DFT results

monoclinic K3NbO(HF2)F5 (C2/c, #15)
functional: HSE
calculated minimum direct band gap: 6.31 eV
calculated band-gap energy (incl. SOC): 6.30 eV